Rb4CaCdSn2 (space group C2/m) was studied in PET-OMAD-S (machine-learned potential), where its unit-cell volume equals 694.8 Å³ and its number of atoms in the cell equals 16. tetragonal nickel beryllium boride (Ni₅BeB₂) (space group I4/mcm) was studied in r2SCAN meta-GGA, where its volume of the unit cell equals 279.4 Å³ and its number of formula units Z equals 4. Within r2SCAN meta-GGA, Sr4Re7O28Cl (space group P1) is found to have a unit cell volume of 771.2 Å³ and a number of atoms in the cell of 40. Within PET-OMat-S (machine-learned potential), orthorhombic LiMgLa₂Ir₂Si₄ (space group C222) is found to have a volume of the unit cell (Z = 2) of 366.5 Å³ and a volume per atom of 18.32 Å³. vacancy-ordered double perovskite Rb₂PdCl₆ was studied in SevenNet-0+D3(BJ) (machine-learned potential), where its volume of the unit cell equals 963.0 Å³ and its number of formula units Z equals 4. Within PET-OMat-S (machine-learned potential), rhombohedral sodium indium oxide (NaInO₂) (space group R3̄m) is found to have a cell volume (hexagonal axes, 12 atoms) of 190.0 Å³ and a volume per atom of 15.83 Å³. Zr3Ni4BiAsSb2 (space group I222) was studied in HSE06 hybrid DFT, where its unit cell volume (Z = 2) equals 429.8 Å³ and its volume per atom equals 19.54 Å³. cubic Mn-Pt-Pd compound Mn₆PtPd (space group Fm3̄m) was studied in GGA-PBEsol, where its volume of the unit cell (32 atoms) equals 367.7 Å³ and its volume per atom equals 11.49 Å³. rhombohedral magnesium nickel antimonide (MgNi₄Sb₂) (space group R3̄m) was studied in GGA-PBEsol, where its cell volume (hexagonal axes, 21 atoms) equals 331.2 Å³ and its volume per atom equals 15.77 Å³. cubic Mn₄Ru₈SbAs₃ (space group Pm3̄m) was studied in PET-OMat-S (machine-learned potential), where its unit cell volume equals 226.2 Å³ and its number of formula units Z equals 1. Within WC, AuBiSn2 (space group P-3m1) is found to have a volume of the conventional unit cell of 110.1 Å³ and a number of formula units Z of 1. Within r2SCAN meta-GGA, monoclinic hafnium titanium vanadium nitride (HfTi₂VN₄) (space group Cm) is found to have a volume of the conventional unit cell of 159.8 Å³ and a number of formula units Z of 2.